MACE-MPA-0 (machine-learned potential) gives Zn2SiAs3 in Cm, No. 8 a formation enthalpy of -0.1 eV/atom.
r2SCAN predicts that Ti3Ta2C4 in C2/m, No. 12 has a formation enthalpy of -0.9 eV/atom.
r2SCAN gives Mg6Zn7 in R-3m, No. 166 a formation enthalpy of -0.1 eV/atom.
SevenNet-l3i5 (machine-learned potential) gives Ga2TaSbO8 in Cmmm, No. 65 a formation enthalpy of -2.0 eV/atom.
TPSS gives ScBr2I in P63/mmc, No. 194 (remark: doubtful: it includes the strain energy of another functional's geometry) a formation enthalpy of -1.2 eV/atom.
PBEsol predicts that MnAl2SnO6 in R3, No. 146 has a formation enthalpy of -2.3 eV/atom.
PBEsol gives Sc4In3N7 in R-3m, No. 166 a formation enthalpy of -1.1 eV/atom.
LAK gives HfTiP in P-62m a formation enthalpy of -1.1 eV/atom.
r2SCAN gives RhPt3Sb4 in P2/m, No. 10 a formation enthalpy of -0.5 eV/atom.
r2SCAN gives rock-salt SrO a formation enthalpy of -3.0 eV/atom. Experimentally, it has a formation enthalpy of -141.1 kcal/mol (298 K).
r2SCAN predicts that LiAcPd2Ge2 in P-3m1 has a formation enthalpy of -0.8 eV/atom.
r2SCAN+rVV10 predicts that Na3GdI2Br4 in C2, No. 5 has a formation enthalpy of -1.8 eV/atom.
r2SCAN predicts that AgMg(CO3)2 in P-1 has a formation enthalpy of -1.6 eV/atom.
r2SCAN gives Bi8TiF6 in P4212 a formation enthalpy of -1.6 eV/atom.
r2SCAN gives MgAuZn11 in C2/m, No. 12 a formation enthalpy of 0.0 eV/atom.
r2SCAN gives BaLaAu in Cmcm, No. 63 a formation enthalpy of -0.5 eV/atom.